First-principles data

Calculations on CoCu2TeO6 [I2_12_12_1] with r2SCAN+U yield a crystal density of 6.19 g/cc and a formation energy ΔEcp relative to the most competing phases of 4 meV/atom.
With r²SCAN, we obtain for Ti3Mo2Ru2 [R-3m] a crystal density of 8.49 g/cc, a cohesive energy Ec of 5.93 eV atom⁻¹ and a DOS at the Fermi level of 0.351 per eV per atom.
With r2SCAN+U, we obtain for Mn3ZnCuLiO8 [P2_13] a crystal density of 5.14 g/cc and a formation energy ΔEcp relative to the most competing phases of -1 meV/atom.
Calculations on Si14.1Al13.4Sc9Mg2.8O52.8N7.9 glass with a learned potential yield a density (d) of 2.952 g/cc, a number of atoms per unit volume of 81.305 atoms/nm³ and a mean cationic coordination number of 4.572.
With GGA-PBEsol, we obtain for Hf2ZrNi9 [P-3m1] a crystal density of 10.79 g/cc, a formation energy ΔEcp relative to the most competing phases of 37 meV/atom and a DOS at the Fermi level of 0.28 per eV per atom.
With r2SCAN+rVV10, we obtain for germanium-antimony-selenium glass (19 at.% Ge, 25 at.% Sb and 56 at.% Se) (remark: a learned potential made the glass) a mass per unit volume of 4.919 g/cc, an elastic modulus of 20.555 GPa, a mean coordination number (MCN) of 2.683, an average bond distance of 2.551 Å and a per-atom formation energy of -0.161 eV atom⁻¹.
Calculations on BiY3Te2 [Immm] with r2SCAN+rVV10 yield a crystal density of 6.82 g/cc, a formation energy ΔEcp relative to the most competing phases of 14 meV/atom, a cohesive energy Ec of 4.86 eV atom⁻¹ and a DOS at the Fermi level of 0.47 per eV per atom.
With r2SCAN+rVV10, we obtain for Si25.8B4.9Al4.2O65.2 glass (remark: a learned potential made the glass) a volumetric mass density of 2.29 g/cc.
Calculations on C40 vanadium disilicide with r²SCAN yield a crystal density of 4.746 g/cc, an average distance from each atom to its closest neighbor of 2.472 Å, a cell parameter a of 4.532 Å, a length of lattice vector c of 6.322 Å and a mean distance between the vanadium site and the 10 closest atoms of 2.565 Å. Experiment gives it a density of 4.63 g/cm³ (C40) and a = 4.562 Å (hexagonal).
Calculations on SrTb2Fe2O7 [P42/mnm] with r2SCAN+U+rVV10 yield a crystal density of 7.12 g/cc and a formation energy ΔEcp relative to the most competing phases of -9 meV/atom.
Calculations on CoFe2Mn [I4/mmm] with r²SCAN yield a crystal density of 7.98 g/cc, a formation energy ΔEcp relative to the most competing phases of 195 meV/atom, a cohesive energy Ec of 4.28 eV atom⁻¹ and a DOS at the Fermi level of 0.53 per eV per atom.
With GGA-PBEsol, we obtain for β-Mn-type Al2Mo3C a crystal density of 7.41 g/cc, a formation energy ΔEcp relative to the most competing phases of 53 meV/atom and a DOS at the Fermi level of 0.64 per eV per atom.